Computed values

compound & symmetry & method & remark & result \\
\hline
Sr2ZrPbO6 & R3, no. 146 & SevenNet-l3i5 (machine-learned potential) & - & volume of the unit cell (hexagonal axes) 446.6 Å³; number of atoms in the cell 30 \\
inverse spinel nickel aluminate & Imma, no. 74 & r2SCAN+rVV10 & - & conventional cell volume (28 atoms) 257.9 Å³ \\
cotunnite-type SnCl2 & Pnma & revPBE & it relaxed far from the starting structure & unit cell volume (12 atoms) 535.8 Å³ \\
CdZnSe2 & R3m & RPBE & - & unit-cell volume (hexagonal axes) 333.7 Å³; number of formula units Z 3 \\
Cs2Cu4ClF11 & Pnn2, no. 34 & DFT-r2SCAN & - & conventional cell volume (Z = 2) 562.3 Å³ \\
TaSn2 & Fddd, no. 70 & DFT-r2SCAN & - & unit cell volume (Z = 16) 1073 Å³ \\
Ba2OS & R-3m, no. 166 & MACE-MPA-0 (machine-learned potential) & - & unit-cell volume (hexagonal axes) 327.4 Å³; number of atoms in the cell 12 \\
Na3LaP2 & P-3m1, no. 164 & DFT-r2SCAN & - & volume of the unit cell (6 atoms) 134.7 Å³; volume per atom 22.45 Å³ \\
Fe3Co2 & I4/mmm, no. 139 & DFT-r2SCAN & - & volume of the conventional unit cell (Z = 2) 115.1 Å³ \\
Cu2MnGe & P4/mmm, no. 123 & DFT-r2SCAN & - & cell volume 51.92 Å³; number of atoms in the cell 4; volume per atom 12.98 Å³ \\
ScAlTa2O8 & P2/m & DFT-r2SCAN & - & unit-cell volume 132.9 Å³; number of atoms in the cell 12 \\
RbScSe2 & R-3m & r2SCAN+rVV10 & - & volume of the conventional unit cell (hexagonal axes) 325.3 Å³; number of formula units Z 3 \\
CdSn2Cl6 & P-31m, no. 162 & DFT-PBEsol & - & conventional cell volume (Z = 1) 247.4 Å³; volume per atom 27.49 Å³ \\
osmium dioxide & P42/mnm, no. 136 & SevenNet-l3i5 (machine-learned potential) & - & unit cell volume (6 atoms) 65.81 Å³ \\
Ruddlesden-Popper Sr2TiO4 & I4/mmm & DFT-r2SCAN & - & unit-cell volume (14 atoms) 191.3 Å³; volume per atom 13.66 Å³ \\
Tb2H4Se & R-3m, no. 166 & DFT-r2SCAN & - & unit cell volume (hexagonal axes) 266.1 Å³; number of formula units Z 3 \\
BaBiVO6 & P3, no. 143 & r2SCAN+U & - & volume of the unit cell 141.0 Å³; number of atoms in the cell 9 \\
Sr2ZrSnO6 & I4/m, no. 87 & PET-MAD-S 1.6 (machine-learned potential) & - & unit cell volume (20 atoms) 272.0 Å³ \\
Ga3B4As7 & R3m, no. 160 & DFT-r2SCAN & - & volume of the unit cell (hexagonal axes) 731.5 Å³; number of formula units Z 3 \\
L12-ordered CrPt3 & - & DFT (LDA) & - & cell volume V 56.32 Å³; number of atoms in the cell 4 \\
Fe3GaSn2 & P6/mmm, no. 191 & DFT-r2SCAN & - & volume of the conventional unit cell 102.7 Å³; number of atoms in the cell 6; volume per atom 17.12 Å³ \\
Sr2IrPtN & P4/mmm, no. 123 & DFT-r2SCAN & - & cell volume V 107.7 Å³; number of formula units Z 1 \\
Gd5Ir2 & C2/c, no. 15 & DFT-r2SCAN & - & unit cell volume (Z = 4) 756.8 Å³ \\
solid hydrogen peroxide (HO) & P41212 & r2SCAN+D3(BJ) & - & unit cell volume 118.6 Å³; number of formula units Z 8 \\
In2Se2S & I41/amd & r2SCAN+rVV10 & - & unit cell volume 2134 Å³; number of formula units Z 16 \\
Cd6SeTe5 & R3, no. 146 & MACE-MPA-0+D3(BJ) (machine-learned potential) & - & volume of the unit cell (hexagonal axes) 1222 Å³; number of atoms in the cell 36 \\
γ-MoC & P-6m2 & DFT-PBEsol & - & unit-cell volume 20.28 Å³; number of atoms in the cell 2 \\
CaCr2PAs & I4mm & MACE-MPA-0 (machine-learned potential) & doubtful: it relaxed to a cell whose proportions differ from the given one's by over 8% & cell volume 174.5 Å³; number of formula units Z 2 \\
Mo2GaC MAX phase & P63/mmc, no. 194 & DFT-HSE06 & - & unit cell volume 104.4 Å³; number of formula units Z 2 \\
tetragonal copper chromite & I41/amd, no. 141 & r2SCAN+U & - & unit-cell volume (28 atoms) 284.5 Å³; volume per atom 10.16 Å³ \\
Bi2CuF12 & P-1, no. 2 & r2SCAN+U+rVV10 & - & unit cell volume (Z = 1) 198.9 Å³; volume per atom 13.26 Å³ \\
Pt2Ni3 & I4/mmm, no. 139 & DFT-r2SCAN & - & unit-cell volume (Z = 2) 126.2 Å³ \\